Computed values

compound	symmetry	case	method	result	measured
Fr2NiPdF6	P4/mmm	-	r²SCAN+U	V/N 16 Å3/atom	-
tetragonal La2 Mg1	No. 139	-	DFT (r2SCAN)	maximum atomic magnetic moment μ_max 0.21 μ_B; saturation magnetisation μ_0M_s 0.09 T; absolute DOS spin polarization at E_F 16 %; energy change from FM to the most stable non-FM ordering 20 meV per magnetic atom	-
tetragonal Ba1 Mg1 Si1	No. 129	(100) face, film 4.6 angstroms in thickness	DFT-PBEsol	surface ionization potential (IP) 2.0 eV	-
rhombohedral Al1 F6 Fe1	No. 148	-	DFT (r2SCAN)	V/N 12 Å3/atom	-
ZB-AlGaN2 of thickness 20 µm with 2.8 × 10¹⁶ dopants per cm³	-	-	VASP (PBE)	V_BR 711 V; log10 of the tunneling current density at breakdown -4.21 A/cm²; electron drift velocity v_n at electrical breakdown 0.960 10⁷ cm/s	-
trigonal ordered Zr0.5Ti0.5	No. 164	2:2 superlattice	DFT-PBEsol	density ρ 5.920 g/cm^3; nearest-neighbor distance averaged over all atoms 2.905 Å; unit cell dimension a 3.035 Å; lattice parameter c 9.783 Å; mean separation ⟨d⟩ between zirconium and its 12 closest neighbors 3.075 Å; mean separation ⟨d⟩ between titanium and its 12 closest neighbors 2.970 Å	-
15R-zinc sulphide	No. 160	-	r²SCAN+rVV10	formation energy -1.0 eV per atom	ZnS (phase not stated): formation enthalpy -206 kJ/mol (298 K)
monoclinic Al1 Ga5 P6	No. 8	(001)-plane biaxial strain: +2%, cell clamped out of plane	DFT-PBE	hole effective mass (harmonic mean over directions) 0.230 m_0	-